We ran DFT-r2SCAN on ZrSi5CGe5 (P3m1) and found that its unit cell volume (12 atoms) is 239.2 Å³.
When C6H11AuCl2S3 (P212121, orthorhombic) is calculated with r²SCAN+D3(BJ) (remark: doubtful: the cell isn't fully relaxed), the volume of the unit cell (92 atoms) is 1106 Å³ and the volume per atom is 12.03 Å³.